Calculated properties

With HSE06+BSE, we obtain for NaAgZn2F6 (#123) a lowest direct exciton binding energy of 2.449 eV.

With HSE06+BSE, we obtain for LiCuSO4 (#82) a lowest direct exciton binding energy of 1.483 eV and a n(589 nm) with excitonic effects of 1.690.

Calculations on Cs2KYBr6 (#225) (biaxial ε∥ = +3.6%, (001) plane) with evGW0+BSE yield a lowest direct exciton binding energy of 1.495 eV, a first bright exciton energy EX of 5.656 eV and a n(589 nm) with excitonic effects of 1.711.

Calculations on SnWO5 (C2) (+3% uniaxial strain along [010]) with G0W0+BSE yield a lowest direct exciton binding energy of 0.749 eV, a first bright exciton energy EX of 4.003 eV and a n(589 nm) with excitonic effects of 2.220.

Calculations on CsK2AsO4 (#121) with HSE06+BSE yield a lowest direct exciton binding energy of 1.198 eV and a n(589 nm) with excitonic effects of 1.726.

Calculations on elpasolite Cs2KCuF6 ((111) biaxial strain, ε∥ = -2.4%, ε⊥ = 0) with G0W0+BSE yield a lowest direct exciton binding energy of 4.897 eV and a first bright exciton energy EX of 4.821 eV.

Calculations on CaPb2F6 (Immm) with HSE06+BSE yield a lowest direct exciton binding energy of 0.928 eV, a first bright exciton energy EX of 5.164 eV and a n(589 nm) with excitonic effects of 1.891.

Calculations on SO2 (Aea2) (at 3 GPa) with HSE06+BSE yield a lowest direct exciton binding energy of 3.083 eV and a first bright exciton energy EX of 1.796 eV.

With HSE06+BSE, we obtain for RbLaS2 (#160) (remark: doubtful) a lowest direct exciton binding energy of 0.622 eV, a first bright exciton energy EX of 3.223 eV and a n(589 nm) with excitonic effects of 2.395.

With HSE06+BSE, we obtain for CsHF (#12) a lowest direct exciton binding energy of 1.329 eV, a first bright exciton energy EX of 6.001 eV and a n(589 nm) with excitonic effects of 1.567.

With HSE06+BSE, we obtain for beta-Be3N2 ((0001) biaxial strain, ε∥ = +3%, ε⊥ = 0) a lowest direct exciton binding energy of 0.322 eV, a first bright exciton energy EX of 5.527 eV and a n(589 nm) with excitonic effects of 2.242.